First-principles data

| formula | space group | system | theory | remark | result | expt. |
|---|---|---|---|---|---|---|
| CuAcCl₄ | #88 | - | r²SCAN+rVV10 | - | lowest optical phonon frequency ω_opt(Γ) 52 cm^-1; ω_max(Γ) without LO-TO splitting 268 cm^-1 | - |
| Ti₂PdS₄ | #8 | - | r²SCAN | - | calculated min. direct gap 0.11 eV | - |
| Ta₂Hg₂O₇ | #15 | - | r²SCAN | - | formation energy per atom -2.13 eV/atom | - |
| Sc₂Ge₂O₇ (scandium pyrogermanate) | #15 | - | r²SCAN | - | mass density 5.07 g/cc; energy relative to competing phases 30 meV per atom; cohesive energy (E_coh) 5.99 eV/atom | - |
| Be₃SrO₄ | #190 | - | r²SCAN | - | highest hole effective mass in any crystal direction 3.23 m₀; energy separation to the next band at the valence band maximum 0.00 eV; minimum energy separation to the next conduction band for states near the CBM 0.57 eV; minimum splitting between the top two valence bands near the VBM 0.00 eV | - |
| NaZnP | Pnma | - | r²SCAN | - | CBM effective mass 0.40 m₀ | - |
| D022 TiAl3 | I4/mmm | - | r²SCAN | - | electrical resistivity at 300 K 9.6 μΩ cm | TiAl3 (I4/mmm): resistivity = 20 μΩ cm (film, approximate value) |
| ordered MgTe₀.₂₅Se₀.₇₅ | #8 | - | GLLB-SC | - | CBM effective mass 0.25 m₀ | - |
| sulvanite copper niobium selenide | #215 | - | PW91 | - | CBM effective mass 1.10 m₀ | - |
| CdBeSSe | #156 | -0.75% isotropic strain within the (0001) plane | LDA | - | CBM effective mass 0.13 m₀ | - |
| Al2AsSb | P-4m2 | - | PET-OMat-S (machine-learned potential) | without LO-TO splitting | top zone-centre optical mode 349 cm^-1 | - |
| TiFeNiAl | P4/nmm | double counting: fixed, kelvin: 600 | PBEsol+DMFT at 600 K with a fixed double counting | - | share of the density of states projected onto magnetic ions at the poorer gap edge in dynamical mean-field theory (0 if there is no gap or a wide band sets it) 0.0 % | - |
| Pt₃Cs₂Se₄ | #69 | - | r²SCAN+rVV10 | - | highest hole effective mass in any crystal direction 1.77 m₀; energy separation to the next band at the valence band maximum 0.53 eV; minimum energy separation to the next conduction band for states near the CBM 0.30 eV; minimum splitting between the top two valence bands near the VBM 0.32 eV; average effective mass of the heavier carrier 1.02 m₀ | - |
| TiCu₃CsS₄ | #11 | - | r²SCAN+rVV10 | - | mass density 4.25 g/cc; energy relative to competing phases 3 meV per atom; cohesive energy (E_coh) 4.37 eV/atom | - |
| FeCoCsO₄ | #159 | - | r²SCAN+U | - | mass density 4.05 g/cc | - |
| Cu₇Mg₄Li₇Sb₂ | #164 | - | r²SCAN | - | mass density 4.25 g/cc; energy relative to competing phases 50 meV per atom; cohesive energy (E_coh) 2.83 eV/atom; electronic density of states at the Fermi level N(EF) 0.15 per eV per atom | - |
| AlCuTi₂ | #139 | - | r²SCAN | - | resistivity–mean free path product in the basal plane 6.419 10⁻¹⁶ Ω m²; ρλ along the c-axis 10.14 10⁻¹⁶ Ω m² | - |
| rhombohedral perovskite cesium germanium bromide | - | - | r²SCAN+rVV10 | - | mass density 4.24 g/cc; cohesive energy (E_coh) 3.10 eV/atom | - |
| zinc-blende AlP | F-43m | - | r²SCAN | - | CBM effective mass 0.32 m₀ | - |
| AlB₃N₄ | #115 | -0.75% isotropic strain within the (100) plane | PBE0@PBE | - | calculated minimum direct band gap 5.434 eV | - |
| ZnBa₃ON₂ | #123 | - | HSE06 | - | formation energy per atom -1.02 eV/atom | - |
| Sc2SeTe2 | R-3m | sheet, 1 layer | LDA | doubtful: the gap is so narrow that the bands may be crossed or inverted | calculated energy band gap 0.06 eV | - |
| CuScO₂ grown in a hydrogen ambient (10^−0.5 bar, 490 °C, anion share 0.42, Cu share 0) with Mg at a doping level of 10^17.45 cm⁻³ and given a post-growth anneal at 490 °C | - | - | VASP (PBEsol) | hydrogen from H2 or its compound with the anion, whichever gives it the lower chemical potential | acceptor ionization energy 0.256 eV | - |
| ScCsBr₂Cl | #65 | neutral vacant Sc site (VSc), +2.25% biaxial (110) strain, 30-atom supercell, elemental reference states | PBE | doubtful: it includes the strain energy of another functional's geometry | formation enthalpy -1.15 eV | - |